DFT results

We ran DFT (r2SCAN) on Sc3ZnC2 (P63/mmc) and found that its net magnetic moment is 0.1 μB per atom.